NiCu3 (P2/m, monoclinic) was studied in r²SCAN (remark: elastically unstable), where its elastic modulus c11 equals 339 GPa, its elastic modulus c12 equals 84.7 GPa, its elastic modulus c13 equals 110 GPa, its elastic modulus c22 equals 316 GPa, its elastic modulus c23 equals 130 GPa and its elastic modulus c33 equals 295 GPa.